DFT results

We ran DFT-r2SCAN on trigonal Ba3Nb2O9Pu [#164] and found that its energy above the convex hull is 17 meV atom⁻¹, its cohesive energy of the solid is 6.37 eV/atom, its electronic DOS g(E_F) is 0.19 per eV per atom, its band-structure Sommerfeld coefficient γ_band is 6.6 mJ/(mol K²), its theoretical density is 7.22 g/cm3 and its spin-orbit-corrected formation energy per atom is -3.185 eV/atom. We ran DFT-r2SCAN on monoclinic Ni2SY8 [#12] and found that its energy above the convex hull is 38 meV atom⁻¹, its cohesive energy of the solid is 4.64 eV/atom, its electronic DOS g(E_F) is 0.73 per eV per atom, its band-structure Sommerfeld coefficient γ_band is 18.8 mJ/(mol K²) and its theoretical density is 4.81 g/cm3. When CoPdB2 [Pmc21] (1 + 1 superlattice) is calculated with PBEsol+DMFT, the Sommerfeld coefficient γ is 6.796 mJ/(mol K²). We ran DFT-r2SCAN on orthorhombic antiperovskite Ca3OSi [#62] and found that its C_v(50 K) is 23.0 J/(mol K), its C_v(100 K) is 62.0 J/(mol K), its C_v(200 K) is 99.5 J/(mol K), its C_v(298 K) is 112.0 J/(mol K), its C_v(600 K) is 121.5 J/(mol K) and its C_v(1000 K) is 123.5 J/(mol K). When Al-doped Cu10Sn3 (Al on 2/6 Sn sites) is calculated with DFT-r2SCAN, the volume change on formation from the elements is -6.41 %, the enthalpy of formation is -0.0523 eV/atom and the signed distance to the convex hull of competing phases (negative if stable) is 0.0258 eV/atom. When monoclinic Cu3Pt2Zn [#11] is calculated with DFT-r2SCAN, the energy above the convex hull is 47 meV atom⁻¹, the cohesive energy of the solid is 4.36 eV/atom, the electronic DOS g(E_F) is 0.32 per eV per atom, the band-structure Sommerfeld coefficient γ_band is 4.56 mJ/(mol K²), the theoretical density is 13.63 g/cm3 and the spin-orbit-corrected formation energy per atom is -0.253 eV/atom. When Bi-doped Ag3Sn (Bi on 1/6 Sn sites) is calculated with DFT-r2SCAN, the volume change on formation from the elements is -5.59 %, the enthalpy of formation is 0.00267 eV/atom and the signed distance to the convex hull of competing phases (negative if stable) is 0.013 eV/atom. We ran DFT-r2SCAN on orthorhombic La6PtZn5 [#65] and found that its energy above the convex hull is 26 meV atom⁻¹, its cohesive energy of the solid is 3.52 eV/atom, its electronic DOS g(E_F) is 0.76 per eV per atom, its band-structure Sommerfeld coefficient γ_band is 21.4 mJ/(mol K²), its theoretical density is 7.19 g/cm3 and its spin-orbit-corrected formation energy per atom is -0.466 eV/atom. We ran DFT-r2SCAN on orthorhombic NiSiTi and found that its energy above the convex hull is 0.0 meV atom⁻¹, its cohesive energy of the solid is 5.54 eV/atom, its electronic DOS g(E_F) is 0.12 per eV per atom, its band-structure Sommerfeld coefficient γ_band is 0.84 mJ/(mol K²) and its theoretical density is 5.75 g/cm3. We ran DFT-r2SCAN on cubic MnNbRuSn [#216] and found that its energy above the convex hull is 83 meV atom⁻¹, its cohesive energy of the solid is 4.99 eV/atom, its electronic DOS g(E_F) is 0.53 per eV per atom, its band-structure Sommerfeld coefficient γ_band is 5.00 mJ/(mol K²), its theoretical density is 9.43 g/cm3 and its spin-orbit-corrected formation energy per atom is -0.182 eV/atom. We ran r2SCAN, harmonic on cubic LiRh31 [#221] (element: Li) and found that its high-to-low edge ratio of the lowest-lying vibrational band gap at the r2SCAN level (1 if no gap opens) is 1.67, its r2SCAN-calculated energy of zero-point motion is 33.4 meV atom⁻¹, its vibrational contribution to the entropy at 298 K using the r²SCAN functional is 973 J/(mol K), its r2SCAN Li-projected mean phonon frequency ⟨ω⟩ is 401 1/cm, its mean force constant of Li (r2SCAN) is 66 N/m and its square root of the one-axis MSD of lithium atoms at 0 K calculated with the r²SCAN functional is 0.0789 Å. We ran r2SCAN+rVV10 on trigonal BiSiTe3 [#162] and found that its S_vib at 50 K is 45.5 J/(mol K), its S_vib at 100 K is 100.5 J/(mol K), its S_vib at 200 K is 172.0 J/(mol K), its S_vib at 298 K is 218.0 J/(mol K), its S_vib at 600 K is 302.5 J/(mol K) and its S_vib at 1000 K is 365.5 J/(mol K).